Computed values

| formula | symmetry | functional | result |
|---|---|---|---|
| BaCaSiO4 | P21/m | r2SCAN | cell volume 211.7 Å³; number of atoms in the cell 14 |
| Cu3O | P-31m | SCAN | conventional cell volume 85.04 Å³; number of formula units Z 2 |
| Ag2 Pb1 Sn3 | No. 224 | PET-OMat-S (machine-learned potential) | unit cell volume (12 atoms) 322.7 Å³ |
| InGaSeTe | P3m1 | HSE06+D3 | volume of the conventional unit cell 244.7 Å³; number of formula units Z 2 |
| wurtzite ZnTe | - | PBEsol | conventional cell volume (Z = 2) 111.7 Å³ |
| Bi2 S1 Tl2 | No. 164 | r2SCAN+rVV10 | unit cell volume (5 atoms) 167.9 Å³ |
| H1 Sc1 Si1 | No. 63 | r2SCAN | volume of the unit cell 149.3 Å³; number of atoms in the cell 12 |
| Rb2BaCl4 | I4/mmm | r2SCAN+rVV10 | cell volume V (Z = 2) 579.2 Å³; volume per atom 41.37 Å³ |
| Ag24 Cu1 F48 Sr7 | No. 6 | r2SCAN | unit cell volume (Z = 1) 1288 Å³; volume per atom 16.10 Å³ |
| CsLiZnTe2 | I-4m2 | PET-OMat-S (machine-learned potential) | cell volume (Z = 2) 325.3 Å³ |
| O3 Re1 | No. 191 | TM | volume of the unit cell 42.02 Å³; number of formula units Z 1 |
| Pd1 Pt1 Sr4 | No. 12 | HSE06 | volume of the conventional unit cell (Z = 2) 481.0 Å³ |
| Be1 Na1 Sb1 | No. 129 | r2SCANh | conventional cell volume 127.2 Å³; number of atoms in the cell 6 |
| Hf1 O6 Si2 | No. 5 | MACE-MPA-0 (machine-learned potential) | conventional cell volume 295.2 Å³; number of formula units Z 2; volume per atom 16.40 Å³ |
| Al1 N5 Ti4 | No. 166 | PBEsol | volume of the conventional unit cell (hexagonal axes) 274.1 Å³; number of formula units Z 3 |
| Cs2SeBrF6 | Fm-3m | PBEsol | unit cell volume (Z = 4) 885.2 Å³; volume per atom 22.13 Å³ |
| Ga5PN3As | Cm | PBE | unit cell volume 307.0 Å³; number of formula units Z 2 |
| Mo1 Se4 Ta1 | No. 8 | LDA | volume of the unit cell (Z = 2) 240.0 Å³ |
| Ni3 Ti1 | No. 166 | r2SCAN | unit-cell volume (hexagonal axes) 410.0 Å³; number of formula units Z 9 |
| F4 Li1 Mo1 O1 | No. 85 | r2SCAN+U+rVV10 | unit cell volume (Z = 2) 170.9 Å³; volume per atom 12.21 Å³ |
| S2 Sn1 Zn1 | No. 160 | LDA | cell volume (hexagonal axes) 271.8 Å³; number of atoms in the cell 12 |
| Gd2 Ni2 O5 | No. 62 | r2SCAN+U | unit cell volume (Z = 4) 456.5 Å³ |
| ferruccite (NaBF4) | No. 63 | optB88-vdW | unit cell volume (Z = 4) 289.5 Å³ |
| Fe1 O24 Rh15 | No. 7 | r2SCAN+U | conventional cell volume (Z = 2) 811.2 Å³ |